{"formula": "orthorhombic Fe2Ni", "sg": "Cmcm", "xc": "r²SCAN", "ΔEf [eV per atom]": -0.04}